Formula	Space group	Functional	Result
monoclinic C$_{9}$H$_{5}$CrFO$_{3}$	P2$_{1}$/c, monoclinic	r²SCAN+rVV10	volume of the conventional unit cell (Z = 4) 832.2 Å³; volume per atom 10.95 Å³
δ-GaSe	-	r²SCAN+D3(BJ)	unit cell volume 391.5 Å³; number of atoms in the cell 16
tetragonal ZrIr$_{2}$Pt	P4/mmm, tetragonal	PET-OMAD-S (machine-learned potential)	volume of the conventional unit cell 61.43 Å³; number of formula units Z 1
rhombohedral Nb$_{3}$MoO$_{6}$	R3, rhombohedral	DFT (r2SCAN)	unit cell volume (hexagonal axes) 339.3 Å³; number of formula units Z 3
cubic MgHf$_{3}$N$_{4}$	Pm-3m, cubic	DFT (LDA)	conventional cell volume 87.03 Å³; number of formula units Z 1
cubic Nb$_{6}$SnTe	Pm-3, cubic	DFT (r2SCAN)	volume of the conventional unit cell (Z = 1) 147.5 Å³
rhombohedral Ag$_{2}$Cu$_{3}$	R-3m, rhombohedral	EAM (force field)	volume of the conventional unit cell (hexagonal axes) 215.6 Å³; number of formula units Z 3
tetragonal Zr$_{6}$Ti$_{4}$AgAu	I4/mmm, tetragonal	SCAN+rVV10	volume of the conventional unit cell (Z = 2) 476.6 Å³; volume per atom 19.86 Å³